According to DFT (r2SCAN), tetragonal Zr5Ru4Ni intermetallic [P4/mmm, no. 123] has a unit cell volume (10 atoms) of 171.2 Å³ and a volume per atom of 17.12 Å³.

According to MACE-MPA-0 (machine-learned potential), monoclinic V2RuIrRh8 intermetallic [C2/m, no. 12] has a unit cell volume of 336.2 Å³, a number of atoms in the cell of 24 and a volume per atom of 14.01 Å³.

According to DFT (r2SCAN), BaAg2Bi2O6 [C2/m] has a unit cell volume (22 atoms) of 444.2 Å³ and a volume per atom of 20.19 Å³.

At the N12 level, tetragonal LiZnAs (lithium zinc arsenide) [P4/nmm, no. 129] shows a unit cell volume of 99.13 Å³, a number of formula units Z of 2 and a volume per atom of 16.52 Å³.

According to GAM, Y6Pd2LiHg3 [I4mm] has a cell volume of 611.5 Å³ and a number of atoms in the cell of 24.

At the r²SCAN+U level, AcNiPuO6 [P312] shows a volume of the conventional unit cell of 133.7 Å³ and a number of atoms in the cell of 9.

According to EAM (force field), Ta2Al [P-62m] has a unit cell volume (Z = 2) of 107.4 Å³.

According to DFT-PBE, Nb2ZrC [P63/mmc] has a cell volume V (Z = 2) of 131.3 Å³.

According to DFT (r2SCAN), tetragonal AgCuZnSiTe4 [I-4, no. 82] has a volume of the conventional unit cell of 450.2 Å³ and a number of atoms in the cell of 16.

At the DFT-PBE level, tetragonal Li2PtF6 (lithium hexafluoroplatinate(IV)) [P42/mnm, no. 136] shows a volume of the unit cell (Z = 2) of 208.9 Å³.

At the PET-MAD-S 1.6 (machine-learned potential) level, trigonal Ga6P2As3Sb [P3m1, no. 156] shows a unit-cell volume of 274.7 Å³, a number of atoms in the cell of 12 and a volume per atom of 22.89 Å³.

At the TPSS level, trigonal chromium molybdenum nitride CrMoN2 [P-3m1, no. 164] shows a unit cell volume of 36.48 Å³, a number of atoms in the cell of 4 and a volume per atom of 9.120 Å³.

According to r²SCAN+rVV10, tetragonal KAlSiTe4 [P4/nbm, no. 125] has a volume of the unit cell (Z = 2) of 489.7 Å³ and a volume per atom of 34.98 Å³.

At the DFT-PBE level, orthorhombic nickel indium antimonide Ni3In3Sb2 [Pmm2, no. 25] shows a cell volume (8 atoms) of 169.7 Å³.

At the PET-MAD-S 1.6 (machine-learned potential) level, Mo2Ga [P63/mmc] shows a conventional cell volume (6 atoms) of 91.12 Å³.

According to DFT-PBEsol, orthorhombic niobium boride Nb2B [Pnnm, no. 58] has a cell volume V (Z = 2) of 87.42 Å³ and a volume per atom of 14.57 Å³.

At the DFT (r2SCAN) level, trigonal CoRhAl intermetallic [P3m1, no. 156] (remark: doubtful) shows a unit cell volume of 79.66 Å³ and a number of formula units Z of 2.

According to optB88-vdW, Sc3BSn [Pm-3m] has a volume of the unit cell (Z = 1) of 100.5 Å³ and a volume per atom of 20.10 Å³.

According to revTPSS, Heusler TiNi2Ga [Fm-3m] has a volume of the unit cell (16 atoms) of 195.9 Å³ and a volume per atom of 12.24 Å³.

According to MACE-MPA-0 (machine-learned potential), monoclinic silver vanadium iodide AgVI4 [C2, no. 5] has a cell volume V of 535.6 Å³ and a number of formula units Z of 2.

At the DFT-PBE level, rock-salt lanthanum monoantimonide shows a unit cell volume (Z = 4) of 281.0 Å³ and a volume per atom of 35.12 Å³.

At the r²SCAN+rVV10 level, monoclinic sodium thallium fluoride NaTlF2 [C2/c, no. 15] shows a volume of the unit cell (Z = 4) of 273.3 Å³.

According to DFT (r2SCAN), BaSr2Lu4O9 [R32] has a unit cell volume (hexagonal axes) of 754.0 Å³, a number of formula units Z of 3 and a volume per atom of 15.71 Å³.

According to hybrid DFT (HSE06), orthorhombic Au2Al intermetallic [Cmc21, no. 36] has a unit cell volume of 206.3 Å³, a number of formula units Z of 4 and a volume per atom of 17.19 Å³.

According to DFT (r2SCAN), monoclinic In2Sn17 intermetallic [C2, no. 5] has a volume of the unit cell (38 atoms) of 1393 Å³.

At the DFT (r2SCAN) level, triclinic silver calcium fluoride AgCa2F7 [P-1, no. 2] shows a unit-cell volume (Z = 2) of 281.0 Å³.

At the DFT (r2SCAN) level, tetragonal CsCuP2S6 [I4/mcm, no. 140] shows a unit cell volume (Z = 4) of 1152 Å³.

At the optB88-vdW level, TiNi2In [Fm-3m] shows a unit-cell volume (Z = 4) of 228.1 Å³ and a volume per atom of 14.26 Å³.

According to PET-OMat-S+D3(BJ) (machine-learned potential), InSb (indium monoantimonide) has a conventional cell volume (Z = 4) of 281.5 Å³.

At the DFT-PBEsol level, IrNi3Pt6Al2 [P3m1] shows a unit cell volume of 166.1 Å³ and a number of formula units Z of 1.

According to DFT-PBE, rhombohedral RuNi intermetallic [R-3m, no. 166] has a conventional cell volume (hexagonal axes) of 74.98 Å³ and a number of formula units Z of 3.

According to LDA+U, half-Heusler yttrium platinum bismuth has a cell volume V (12 atoms) of 287.9 Å³.